First-principles data

We ran rVV10 on Ge2H12B2N2 [P21/c] (remark: doubtful) and found that its directionally averaged hole effective mass (harmonic mean) is 1.567 m_e.

We ran GGA-PBEsol on AcLaS₄ [Cm, monoclinic] and found that its directionally averaged hole effective mass (harmonic mean) is 0.669 m_e, its shear modulus (VRH average) is 24.27 GPa, its isotropic Young's modulus in the Voigt–Reuss–Hill (VRH) scheme is 64.79 GPa, its Poisson's ratio ν_H in the Hill approximation is 0.335 and its polycrystalline longitudinal elastic wave velocity v_l is 4.309 km s⁻¹.

We ran r²SCAN on Cs2Zn3Zr2S8 [P-1] (remark: doubtful) and found that its directionally averaged hole effective mass (harmonic mean) is 0.727 m_e.

We ran GGA-PBEsol on CsYSTe [R3m, rhombohedral] and found that its directionally averaged hole effective mass (harmonic mean) is 0.387 m_e, its shear modulus (VRH average) is 21.96 GPa, its isotropic Young's modulus in the Voigt–Reuss–Hill (VRH) scheme is 54.98 GPa, its elastic constant C11 is 65.85 GPa and its elastic constant C12 is 19.08 GPa.